DFT results

rocksaline MgWN₂, (0001) biaxial strain, ε∥ = +2%, ε⊥ = 0
functional: MN12-L
hole effective mass (harmonic mean over directions): 0.364 mₑ

La6 Mo1 O12 in R3̄, #148, electrons
functional: HSE06 + SOC
remark: The electrons are so heavy that they may hop rather than move in bands, which the calculation assumes
Seebeck coefficient at 300 K and a carrier concentration of 1e+18 cm⁻³: -753 uV/K
Seebeck coefficient at 300 K and a carrier concentration of 1e+19 cm⁻³: -554 uV/K
Seebeck coefficient at 300 K and a carrier concentration of 1e+20 cm⁻³: -355 uV/K
Seebeck coefficient at 300 K and a carrier concentration of 1e+21 cm⁻³: -149 uV/K

reedmergnerite (NaSi₃BO₈), for T = 600 K
functional: r2SCAN
κ_lat: 2.3 W m-1 K-1
lattice thermal conductivity κl in the absence of isotopic disorder: 2.4 W m-1 K-1
κph with boundary scattering for 100 nm grains: 2.2 W m-1 K-1
lattice contribution to the thermal diffusivity: 0.77 mm²/s
volumetric heat capacity at constant volume: 3.06 MJ/(m³ K)
heat-capacity-weighted anharmonic linewidth-to-frequency ratio in percent: 5.4

(001)-oriented Al3 Ga2 Zr1 surface in C2/c, #15, 15.6 Å slab
functional: r²SCAN+SOC
D(E) averaged from about 0.2 eV below to about 0.2 eV above EF: 0.266 states/eV per atom

Cu2 Nb1 O6 V1 in R3, #146, under uniaxial strain of -1.5% in the [0001] direction
functional: PBEsol
V/N: 10.3 Å^3/atom

Ir1 Pd3 Y4 in P4/mmm, #123
functional: r2SCAN
unscreened Drude plasma frequency ħω_p: 5.70 eV
minimum unscreened plasma energy over polarizations: 5.26 eV
lowest plasmon frequency: 11.20 eV
plasmonic quality factor −ε1/ε2 at 633 nm: 0.62
solar absorptance of an opaque sample: 39 %
light transmittance τv of a 10 nm layer: 46 %

Ca1 Co3 O12 V4 in P1, #1
functional: r²SCAN+U
Curie–Weiss θ: 11 K

As4 Ga5 Sb1 in R3̄m, #166, lattice fixed to that of In₅As₄Sb
functional: MS-B86bl
calculated energy band gap: 0.00 eV

Al12 La4 Rh1 in Im3̄m, #229
functional: r2SCAN
Al 3p PDOS per atom integrated over occupied states: 2.0
band center ε_3p − EF of occupied Al states: -2.76 eV

CaFeGaO4 in Cmcm
functional: r²SCAN+U
energy above the ground-state hull: 73 meV/atom
calculated density: 4.20 g/cm^3

melt-quenched amorphous N₄₀O₂₀Si₄₀, iron-on-silicon substitution, site-to-site average
functional: HSE06
remark: this method missed its lab check in oxides; a learned potential made the glass
vertical (Franck–Condon) 0 → -1 transition level above the VBM: 1.94 eV
vertical charge transition level below the CBM, charge 0 to -1: 2.84 eV
vertical (Franck–Condon) -1 → -2 transition level above the VBM: 4.18 eV
vertical charge transition level below the CBM, charge -1 to -2: 0.50 eV
vertical (Franck–Condon) -2 → -1 transition level above the VBM: 2.18 eV
vertical charge transition level below the CBM, charge -2 to -1: 2.50 eV

Ag2 Ce1 Cs2 S4 in C2/m, #12
functional: HSE06
calculated smallest direct gap: 1.70 eV
calculated band gap including spin-orbit coupling: 1.32 eV
calculated smallest same-k valence-to-conduction gap with SOC: 1.56 eV

Ce2MnIr4As3 in P-4m2
functional: PBEsol
remark: not the ground state
bulk modulus B0: 180 GPa

SbNiCl6 in R-3, at 3 GPa
functional: PBEsol+DMFT
largest long-lived d-shell local moment in the paramagnetic state: 1.734 μ_B
max. d-shell μ_inst: 1.839 μ_B

C15 CaAl2 in Fd-3m
functional: revPBE+D3
E_f: -0.34 eV/atom
experiment: formation enthalpy -100 kJ/mol

Ga2 Mn2 Se5 in P3̄m1, #164
functional: r²SCAN+rVV10
Mn RMS displacement per axis at 298 K: 0.138 angstrom
Se RMS displacement per axis at 298 K: 0.115 angstrom

tetragonal AgAlS₂(101)/orthorhombic Sr₂In₂O₅(100) interface
functional: r²SCAN+rVV10 with HSE06 band edges
ΔEv (AgAlS₂ relative to Sr₂In₂O₅): -0.52 eV
ΔEc (AgAlS₂ relative to Sr₂In₂O₅): 0.38 eV

Ca4 O10 Ti3 in Pbca, #61, neutral oxygen monovacancy, O-rich chemical potential, lattice site 8c, frac. coords. [0.07, 0.52, 0.57]
functional: r2SCAN
defect formation enthalpy ΔHf: 5.39 eV

TiMoN2 in P4/mmm
functional: HSE06
calculated energy band gap: 0.00 eV

(100)-oriented Ag2 Ge1 Se1 Te2 surface in Cmc2₁, #36, outermost layer Te, subsurface Ag, from the bulk band edges
functional: r²SCAN+rVV10
surface ionization energy: 4.99 eV

Al1 Ga1 Li2 S3 Se1 in P1, #1
functional: r²SCAN+D3(BJ)-ATM
direction-averaged optical dielectric constant: 4.482
mean long-wavelength refractive index: 2.117

Bi1 Na1 O6 Sc2 in R3, #146, pressure: 4 GPa
functional: HSE06+BSE
Eb (lowest direct exciton): 0.908 eV
energy of the lowest optically active exciton: 3.180 eV
refractive index at 589 nm including excitonic effects: 2.212

chalcopyrite CdGeP₂
functional: HSE06 + SOC
undoped Seebeck coefficient at 900 K in the density-of-states scattering model: -901 uV/K

Cu2 O3 Sr1 in Cmmm, #65
functional: r2SCAN
energy above the ground-state hull: 8 meV/atom
cohesive energy Ec: 4.56 eV/atom
calculated density: 5.51 g/cm^3

As1 O6 Pt1 Zn1 in P3̄1c, #163
functional: r2SCAN
Zn 3d PDOS per atom integrated over occupied states: 9.9
band center ε_3d − EF of occupied Zn states: -4.70 eV
Pt 5d PDOS per atom integrated over occupied states: 7.4
band center ε_5d − EF of occupied Pt states: -4.27 eV
As 4s PDOS per atom integrated over occupied states: 0.7
band center ε_4s − EF of occupied As states: -9.75 eV

Cd1 Cs2 Np2 S6 in C2/m, #12
functional: r²SCAN+rVV10
energy above the ground-state hull: 0.0 meV/atom
cohesive energy Ec: 4.43 eV/atom
calculated density: 5.14 g/cm^3
ΔHf (incl. SOC): -1.587 eV/atom

Cd3 Hg4 Te7 in Cm, #8, antimony-on-mercury substitution (site 2 of 4), 1 of 8 replaced
functional: LDA
calculated max. energy gap near EF: 0.273 eV
calculated energy separation between the highest filled and lowest empty states: 0.000 eV

FeC₄O₄·2H₂O in R3̄, #148
functional: r²SCAN+U+rVV10
average Bader volume per Fe atom: 9.7 Å3
average Bader volume per H atom: 1.7 Å3
average Bader volume per C atom: 8.1 Å3
average Bader volume per O atom: 16.8 Å3

Ta3Nb5AlGaGe2 in P1
functional: HSE06
calculated energy band gap: 0.00 eV

cubic CdTe
functional: r²SCAN+rVV10
mean linear CTE at 300 K: 4.4 10⁻⁶/K
linear thermal expansivity α averaged over the range 300–1000 K: 4.6 10⁻⁶/K
mean linear CTE at 300 K (full QHA): 4.6 10⁻⁶/K
Gruneisen constant at 300 K: 0.48
isochoric temperature derivative of pressure at 300 K: 0.55 MPa/K
volumetric expansion from zero-point vibrations relative to the static lattice: 0.26 % of volume
experiment: linear thermal expansion coefficient 5 10⁻⁶/K (cubic), Grüneisen parameter 0.52 (high-temperature value, thermal expansion)

Ca2 Na3 O6 Tc1 in C2/m, #12
functional: r2SCAN
absolute value of the nuclear quadrupole coupling constant of technetium: 30.3 MHz
position of the highest-frequency peak in the technetium NQR spectrum: 5.00 MHz

Rh2Ge in Fm-3m
functional: r2SCAN
CIELAB lightness L*: 76
a* coordinate in CIELAB color space: 4
CIELAB b*: 7
chroma in the CIE L*a*b* colour space: 8